DFT results

crystal  symmetry  functional  result
Tl$_{3}$GaP$_{4}$  Pm  SevenNet-0 (machine-learned potential)  unit cell volume 216.2 Å³; number of atoms in the cell 8
ordered W$_{0.5}$Mo$_{0.5}$S$_{3}$  P4/mmm  PBE  unit-cell volume 205.3 Å³; number of atoms in the cell 8
Ba$_{3}$Ca$_{2}$Si$_{2}$N$_{6}$  C2/c  r²SCAN  conventional cell volume 894.9 Å³; number of atoms in the cell 52
CdMg4S5  P3m1  PET-OMat-S (machine-learned potential)  volume of the unit cell 473.8 Å³; number of formula units Z 2; volume per atom 23.69 Å³
B2 NiGa  -  LDA  unit-cell volume (2 atoms) 23.08 Å³
BiTaSe$_{4}$  P2/m  PBE+D3(BJ)  volume of the conventional unit cell (6 atoms) 151.6 Å³
LiMgZnAlS$_{4}$  I$\bar{4}$  r²SCAN  unit-cell volume (16 atoms) 326.1 Å³
Sr$_{8}$SiGe$_{3}$O$_{16}$  P1  PBEsol  cell volume (28 atoms) 404.2 Å³; volume per atom 14.44 Å³
Au  -  EAM (force field)  conventional cell volume (4 atoms) 67.92 Å³; volume per atom 16.98 Å³
Cu$_{2}$ZnSiSe$_{2}$S$_{2}$  C2  r²SCAN  cell volume V 311.4 Å³; number of atoms in the cell 16; volume per atom 19.46 Å³
HfV$_{2}$S$_{4}$  C2/m  r²SCAN  unit-cell volume (Z = 2) 258.6 Å³
Ti3Co5Al2  P4/mmm  PET-OMat-S (machine-learned potential)  volume of the conventional unit cell (10 atoms) 126.4 Å³
Fe$_{2}$Co$_{2}$PtNi$_{3}$  Pmm2  SevenNet-0 (machine-learned potential)  volume of the unit cell (8 atoms) 93.34 Å³
Cu$_{12}$Sn$_{2}$SiGe  Fmm2  PBE  unit cell volume 873.9 Å³; number of atoms in the cell 64; volume per atom 13.65 Å³
Na2NiIrO4  P2/m  r²SCAN+U  unit cell volume 85.52 Å³; number of atoms in the cell 8
Sc$_{4}$Mg$_{3}$  I4/mmm  r²SCAN  unit cell volume (Z = 2) 334.6 Å³
CoFeO$_{3}$  R3c  PBE  unit cell volume (hexagonal axes, 30 atoms) 279.9 Å³
Cr$_{3}$IrS$_{6}$  R$\bar{3}$  r²SCAN  unit cell volume (hexagonal axes) 513.3 Å³; number of atoms in the cell 30; volume per atom 17.11 Å³
In$_{6}$P$_{4}$SbAs  Cm  PET-OMAD-S+D3(BJ) (machine-learned potential)  cell volume V 633.0 Å³; number of atoms in the cell 24
beta-Li3PO4  Pmn21  mBEEF  cell volume (16 atoms) 152.1 Å³; volume per atom 9.505 Å³
PbSnPAs  R3m  MACE-MPA-0+D3(BJ) (machine-learned potential)  unit-cell volume (hexagonal axes) 383.0 Å³; number of atoms in the cell 12
Ba3Hf3O6(BO3)2  P-62m  r²SCAN  volume of the unit cell 285.2 Å³; number of formula units Z 1; volume per atom 14.26 Å³
As$_{2}$Os$_{2}$O$_{7}$  Fd$\bar{3}$m  SevenNet-0 (machine-learned potential)  conventional cell volume 1040 Å³; number of atoms in the cell 88; volume per atom 11.82 Å³
SiSn  Pmma  PET-OMat-S (machine-learned potential)  unit cell volume (4 atoms) 110.8 Å³; volume per atom 27.70 Å³